Computed values

We ran r2SCAN with HSE06 band edges on N-site O in Cu1 N2 P1 (I-42d, No. 122) and found that its E_ZPL (hole capture, initial charge -1) is 1.94 eV, its reorganisation energy λ for hole capture by a centre of charge -1 is 0.33 eV, its avg. phonon energy (h⁺ capture at q = -1) is 65 meV, its S (Huang–Rhys, lower bound) for h⁺ capture at q = -1 is 5.1, its classical barrier for nonradiative hole capture in charge state -1 is 1.97 eV and its luminescence band maximum for radiative capture of a hole by the defect with charge -1 is 1.61 eV.

We ran r2SCAN with HSE06 band edges on a Se monovacancy in Be2 Se3 Zn1 (Cc, No. 9) (site 4a: 0.14 0.1 0.39) (remark: further charges may be stable) and found that its zero-phonon line for electron capture in charge state +2 is 1.99 eV, its Franck-Condon shift dFC for capture of an electron by a center of charge +2 is 0.83 eV, its ⟨ħω⟩ (e⁻ capture, initial q = +2) is 18 meV, its lower bound on the Huang–Rhys factor S for electron capture in charge state +2 is 45.0, its classical activation energy for non-radiative electron capture by a centre of charge +2 is 0.41 eV and its emission peak energy for radiative electron capture in charge state +2 is 1.16 eV.

We ran r2SCAN with HSE06 band edges on Y-site Zr in O6 Sc3 Y1 (P2_1/m, No. 11) (remark: further charges may be stable) and found that its E_ZPL (hole capture, initial charge 0) is 3.72 eV, its reorganisation energy λ for hole capture by a centre of charge 0 is 0.84 eV, its avg. phonon energy (h⁺ capture at q = 0) is 63 meV, its S (Huang–Rhys, lower bound) for h⁺ capture at q = 0 is 13.3, its classical barrier for nonradiative hole capture in charge state 0 is 2.48 eV and its luminescence band maximum for radiative capture of a hole by the defect with charge 0 is 2.88 eV.

When Al-site Be in Al2 Mg1 N4 Si1 (I-42m, No. 121) is calculated with r2SCAN with HSE06 band edges (remark: further charges may be stable), the zero-phonon line for electron capture in charge state 0 is 3.26 eV, the Franck-Condon shift dFC for capture of an electron by a center of charge 0 is 0.75 eV, the ⟨ħω⟩ (e⁻ capture, initial q = 0) is 83 meV, the lower bound on the Huang–Rhys factor S for electron capture in charge state 0 is 9.0, the classical activation energy for non-radiative electron capture by a centre of charge 0 is 2.12 eV and the emission peak energy for radiative electron capture in charge state 0 is 2.52 eV.

When interstitial Mo in ZrMo2O8 (C2/m) is calculated with r2SCAN+rVV10 with HSE06 band edges (remark: further charges may be stable), the zero-phonon line for electron capture in charge state +5 is 2.30 eV, the Franck-Condon shift dFC for capture of an electron by a center of charge +5 is 1.50 eV, the ⟨ħω⟩ (e⁻ capture, initial q = +5) is 31 meV, the lower bound on the Huang–Rhys factor S for electron capture in charge state +5 is 47.7, the classical activation energy for non-radiative electron capture by a centre of charge +5 is 0.10 eV and the emission peak energy for radiative electron capture in charge state +5 is 0.79 eV.

When Se-site N in Mg2 Se1 Te1 (I-42d, No. 122) is calculated with r2SCAN+rVV10 with HSE06 band edges (remark: further charges may be stable), the zero-phonon line for electron capture in charge state 0 is 2.48 eV, the Franck-Condon shift dFC for capture of an electron by a center of charge 0 is 0.64 eV, the ⟨ħω⟩ (e⁻ capture, initial q = 0) is 21 meV, the lower bound on the Huang–Rhys factor S for electron capture in charge state 0 is 30.3, the classical activation energy for non-radiative electron capture by a centre of charge 0 is 1.31 eV and the emission peak energy for radiative electron capture in charge state 0 is 1.83 eV.

We ran r2SCAN with HSE06 band edges on a vanadium monovacancy in columbite-type zinc metavanadate and found that its E_ZPL (hole capture, initial charge -1) is 2.05 eV, its reorganisation energy λ for hole capture by a centre of charge -1 is 0.91 eV, its avg. phonon energy (h⁺ capture at q = -1) is 65 meV, its S (Huang–Rhys, lower bound) for h⁺ capture at q = -1 is 14.0, its classical barrier for nonradiative hole capture in charge state -1 is 0.35 eV and its luminescence band maximum for radiative capture of a hole by the defect with charge -1 is 1.14 eV.

When Al-site Be in magnesium aluminium oxide spinel is calculated with HSE, the zero-phonon line for electron capture in charge state 0 is 5.75 eV, the Franck-Condon shift dFC for capture of an electron by a center of charge 0 is 1.39 eV, the ⟨ħω⟩ (e⁻ capture, initial q = 0) is 77 meV, the lower bound on the Huang–Rhys factor S for electron capture in charge state 0 is 18.0, the classical activation energy for non-radiative electron capture by a centre of charge 0 is 3.42 eV and the emission peak energy for radiative electron capture in charge state 0 is 4.36 eV.

We ran r2SCAN with HSE06 band edges on C on N's site in zinc-blende GaN (F-43m) (remark: further charges may be stable) and found that its zero-phonon line for electron capture in charge state 0 is 1.80 eV, its Franck-Condon shift dFC for capture of an electron by a center of charge 0 is 0.34 eV, its ⟨ħω⟩ (e⁻ capture, initial q = 0) is 62 meV, its lower bound on the Huang–Rhys factor S for electron capture in charge state 0 is 5.5, its classical activation energy for non-radiative electron capture by a centre of charge 0 is 1.56 eV and its emission peak energy for radiative electron capture in charge state 0 is 1.46 eV.

When Mg on the Sn site in Mg4 Se6 Sn1 (Cc, No. 9) is calculated with r2SCAN+rVV10 with HSE06 band edges (remark: further charges may be stable), the zero-phonon line for electron capture in charge state -1 is 1.11 eV, the Franck-Condon shift dFC for capture of an electron by a center of charge -1 is 0.76 eV, the ⟨ħω⟩ (e⁻ capture, initial q = -1) is 22 meV, the lower bound on the Huang–Rhys factor S for electron capture in charge state -1 is 35.3 and the classical activation energy for non-radiative electron capture by a centre of charge -1 is 0.04 eV.

We ran r2SCAN with HSE06 band edges on an O monovacancy in zeta-diniobium pentoxide (8f (0.11, 0.45, 0.97)) (remark: further charges may be stable) and found that its E_ZPL (hole capture, initial charge +1) is 3.44 eV, its reorganisation energy λ for hole capture by a centre of charge +1 is 0.88 eV, its avg. phonon energy (h⁺ capture at q = +1) is 77 meV, its S (Huang–Rhys, lower bound) for h⁺ capture at q = +1 is 11.4, its classical barrier for nonradiative hole capture in charge state +1 is 1.87 eV and its luminescence band maximum for radiative capture of a hole by the defect with charge +1 is 2.56 eV.

When Sn on As's site in InAsSe3 (Cmc21) is calculated with r2SCAN+rVV10 with HSE06 band edges (remark: further charges may be stable), the E_ZPL (hole capture, initial charge -1) is 0.64 eV, the reorganisation energy λ for hole capture by a centre of charge -1 is 0.21 eV, the avg. phonon energy (h⁺ capture at q = -1) is 17 meV, the S (Huang–Rhys, lower bound) for h⁺ capture at q = -1 is 12.0, the classical barrier for nonradiative hole capture in charge state -1 is 0.23 eV and the luminescence band maximum for radiative capture of a hole by the defect with charge -1 is 0.43 eV.

When a Ga monovacancy in strontium gallate (SrGa2O4) (P2_1/c, No. 14) (4e Wyckoff site, (x, y, z) = (0.3, 0.59, 0.89)) is calculated with r2SCAN with HSE06 band edges, the E_ZPL (hole capture, initial charge -2) is 2.84 eV and the classical barrier for nonradiative hole capture in charge state -2 is 0.09 eV.

When Si-site Cr in low quartz (silicon(IV) oxide) is calculated with HSE, the E_ZPL (hole capture, initial charge -1) is 4.63 eV, the reorganisation energy λ for hole capture by a centre of charge -1 is 1.41 eV, the avg. phonon energy (h⁺ capture at q = -1) is 102 meV, the classical barrier for nonradiative hole capture in charge state -1 is 1.83 eV, the luminescence band maximum for radiative capture of a hole by the defect with charge -1 is 3.22 eV and the spectral width of the emission at T = 300 K (h⁺ capture, initial q = -1) is 0.91 eV.

When Ca-site Mn in rock salt calcium monosulfide (Fm-3m, No. 225) is calculated with r2SCAN with HSE06 band edges, the zero-phonon line for electron capture in charge state +1 is 2.82 eV.

We ran r2SCAN with HSE06 band edges on Ge on the Li site in lithium metagermanate (Li2GeO3) (Cmc2_1, No. 36) (remark: further charges may be stable) and found that its zero-phonon line for electron capture in charge state +3 is 3.08 eV, its Franck-Condon shift dFC for capture of an electron by a center of charge +3 is 1.19 eV, its ⟨ħω⟩ (e⁻ capture, initial q = +3) is 41 meV, its lower bound on the Huang–Rhys factor S for electron capture in charge state +3 is 28.9, its classical activation energy for non-radiative electron capture by a centre of charge +3 is 0.75 eV and its emission peak energy for radiative electron capture in charge state +3 is 1.89 eV.